DFT results

NaGeP (P63mc, No. 186) | DFT-PBEsol | unit cell volume (6 atoms): 128.3 Å³
TaTi4C4 (I4/m, No. 87) | r2SCAN+rVV10 | unit cell volume (18 atoms): 204.7 Å³
Zn2CuO3 (Pm, No. 6) | DFT-r2SCAN | cell volume V (Z = 2): 135.8 Å³ | volume per atom: 11.32 Å³
Pt3Ti2Si4 (Cmce, No. 64) | DFT-r2SCAN | unit cell volume (36 atoms): 532.4 Å³ | volume per atom: 14.79 Å³